Calculated properties

orthorhombic YbNiSn (space group Pnma) was studied in r2SCAN meta-GGA, where its number of electrons in occupied 5s states per Sn atom equals 1.2, its barycentre of the filled part of the Sn 5s band referenced to the Fermi energy equals -7.79 eV, its number of electrons in occupied 5p states per Sn atom equals 2.9 and its barycentre of the filled part of the Sn 5p band referenced to the Fermi energy equals -2.70 eV.

Within GGA-PBEsol, a tetragonal Hf2In4Sn(100) slab (space group P4/mbm) is found to have a surface formation energy of 1.19 J/m2.